DFT results

## tetratantalum hafnium pentacarbide (C2/m, monoclinic)
LAK results
cell volume: 231.1 Å³
number of formula units Z: 2
volume per atom: 11.56 Å³

## YTaO4 (Imm2)
PET-OMAD-S (machine-learned potential) results
cell volume: 260.5 Å³
number of atoms in the cell: 12